Calculated properties

triclinic RbLiH2Br2Cl2 in No. 1 was studied in PBEsol (remark: doubtful: it relaxed to a cell whose proportions differ from the given one's by over 8%), where its cell volume equals 396.4 Å³ and its number of atoms in the cell equals 16.
trigonal SrMg2SbBi in No. 156 was studied in TM, where its cell volume equals 152.3 Å³ and its number of atoms in the cell equals 5.
Within GFN1-xTB (tight binding), tetragonal GeSi3 in No. 115 is found to have a cell volume V of 90.23 Å³, a number of formula units Z of 1 and a volume per atom of 22.56 Å³.
Within r²SCAN+rVV10, rhombohedral Sc4NiAu2Ga in No. 166 is found to have a volume of the conventional unit cell (hexagonal axes, 24 atoms) of 435.9 Å³.
Within LAK, trigonal AlBPSb in No. 156 is found to have a unit cell volume (4 atoms) of 80.19 Å³ and a volume per atom of 20.05 Å³.
hexagonal Y4SbAsS3 in No. 187 was studied in SevenNet-l3i5 (machine-learned potential), where its unit-cell volume equals 240.4 Å³, its number of formula units Z equals 1 and its volume per atom equals 26.72 Å³.
Within r²SCAN, trigonal Ta10Ge7 in No. 162 is found to have a unit cell volume (17 atoms) of 280.3 Å³.
NiCu4 in R-3m was studied in PET-OMat-S (machine-learned potential), where its cell volume V (hexagonal axes) equals 172.9 Å³ and its number of atoms in the cell equals 15.
Within BEEF-vdW, tetragonal Ca2CoOsO6 in No. 87 is found to have a cell volume of 235.4 Å³ and a number of atoms in the cell of 20.
hexagonal SrCu2Al3 in No. 191 was studied in AM05, where its conventional cell volume equals 106.1 Å³ and its number of atoms in the cell equals 6.
Within GFN1-xTB (tight binding), tetragonal SnSi2 in No. 119 is found to have a conventional cell volume of 301.6 Å³ and a number of formula units Z of 4.
Within HSE06, Li3SrCaPN4 in P21/m is found to have a volume of the unit cell (Z = 2) of 231.8 Å³.
rhombohedral CeB2C in No. 166 was studied in PBE, where its unit-cell volume (hexagonal axes, Z = 9) equals 427.0 Å³.
monoclinic Zn38PtGeTe40 in No. 6 was studied in r²SCAN+rVV10, where its cell volume V (80 atoms) equals 2254 Å³ and its volume per atom equals 28.18 Å³.
monoclinic Mo3Si4Ge2 in No. 5 was studied in r²SCAN, where its unit cell volume equals 249.6 Å³, its number of atoms in the cell equals 18 and its volume per atom equals 13.87 Å³.
Within r²SCAN, cubic Ru in No. 225 is found to have a volume of the conventional unit cell (4 atoms) of 54.24 Å³ and a volume per atom of 13.56 Å³.